Calculated properties

At the r²SCAN level, La₂Sc₃Sn₄ [P2₁/c, #14] shows a number of 5d electrons per lanthanum atom in filled states of 2.2, a band center ε_5d − E_F of occupied La states of -2.01 eV, a number of 4f electrons per lanthanum atom in filled states of 0.1, a band center ε_4f − E_F of occupied La states of -1.30 eV, a number of 3d electrons per scandium atom in filled states of 1.7 and a band center ε_3d − E_F of occupied Sc states of -1.41 eV.
At the r²SCAN level, SrScGa₂ [P4/mmm, #123] shows a number of 3d electrons per scandium atom in filled states of 1.8, a band center ε_3d − E_F of occupied Sc states of -1.88 eV, a number of 4s electrons per gallium atom in filled states of 1.4, a band center ε_4s − E_F of occupied Ga states of -6.18 eV, a number of 4p electrons per gallium atom in filled states of 2.6 and a band center ε_4p − E_F of occupied Ga states of -2.05 eV.
At the r²SCAN+rVV10 level, RbAc₅Se₈ [I4̄, #82] shows a number of 4p electrons per rubidium atom in filled states of 6.0, an occupied Rb 4p band centre relative to the VBM of -9.81 eV, a number of 6d electrons per actinium atom in filled states of 1.8, a number of 5f electrons per actinium atom in filled states of 0.5, an occupied Ac 5f band centre relative to the VBM of -2.57 eV and a number of 4p electrons per selenium atom in filled states of 4.6.
According to r²SCAN, ScCuGa [Pnma, #62] has a number of 4p electrons per gallium atom in filled states of 2.9 and a band center ε_4p − E_F of occupied Ga states of -2.45 eV.
According to r²SCAN, Ca₃Hf₃MoN₈ [R3̄m, #166] has a number of 5d electrons per hafnium atom in filled states of 2.0, an occupied Hf 5d band centre relative to the VBM of -3.19 eV, a number of 4d electrons per molybdenum atom in filled states of 3.7, an occupied Mo 4d band centre relative to the VBM of -4.18 eV, a number of 2p electrons per nitrogen atom in filled states of 4.3 and an occupied N 2p band centre relative to the VBM of -2.50 eV.
At the r²SCAN level, Ni₂Pt₂GeSi [P4mm, #99] shows a number of 3d electrons per nickel atom in filled states of 8.9, a band center ε_3d − E_F of occupied Ni states of -2.53 eV, a number of 5d electrons per platinum atom in filled states of 9.0, a band center ε_5d − E_F of occupied Pt states of -4.26 eV, a number of 4s electrons per germanium atom in filled states of 1.4 and a band center ε_4s − E_F of occupied Ge states of -10.44 eV.
According to r²SCAN, NiIr₂Ge₄ [C2/m, #12] has a number of 4p electrons per germanium atom in filled states of 2.6 and a band center ε_4p − E_F of occupied Ge states of -3.76 eV.
According to r²SCAN+rVV10, C₃H₉Cl₃GaOP [Cc, #9] has a number of 4s electrons per gallium atom in filled states of 0.8, an occupied Ga 4s band centre relative to the VBM of -7.42 eV, a number of 4p electrons per gallium atom in filled states of 0.9, an occupied Ga 4p band centre relative to the VBM of -2.40 eV, a number of 1s electrons per hydrogen atom in filled states of 0.7 and an occupied H 1s band centre relative to the VBM of -4.72 eV.
At the r²SCAN+rVV10 level, CsCmS₄ [P4/nbm, #125] shows a number of 5p electrons per cesium atom in filled states of 6.0, an occupied Cs 5p band centre relative to the VBM of -8.83 eV, a Cm 6d orbital occupancy per atom of 2.0, a Cm 5f orbital occupancy per atom of 7.1, an occupied Cm 5f band center relative to the VBM of -2.89 eV and a number of 3p electrons per sulfur atom in filled states of 4.5.
According to r²SCAN, Np3Se5 [Pnma] has a number of 6d electrons per neptunium atom in filled states of 2.0, a number of 5f electrons per neptunium atom in filled states of 4.1, an occupied Np 5f band centre relative to the VBM of -0.82 eV, a number of 4p electrons per selenium atom in filled states of 4.4 and an occupied Se 4p band centre relative to the VBM of -2.75 eV.
According to r²SCAN+rVV10, Cs4LaAc3S8 [R-3m] has a number of 5f electrons per actinium atom in filled states of 0.5, an occupied Ac 5f band centre relative to the VBM of -1.81 eV, a number of 3p electrons per sulfur atom in filled states of 4.9 and an occupied S 3p band centre relative to the VBM of -0.79 eV.
According to r²SCAN+rVV10, V₂SiTe₄ [P2₁/c, #14] has a number of 3d electrons per vanadium atom in filled states of 4.0, an occupied V 3d band centre relative to the VBM of -1.61 eV, a number of 3p electrons per silicon atom in filled states of 2.8, a number of 5s electrons per tellurium atom in filled states of 1.8, an occupied Te 5s band centre relative to the VBM of -11.19 eV and a number of 5p electrons per tellurium atom in filled states of 4.2.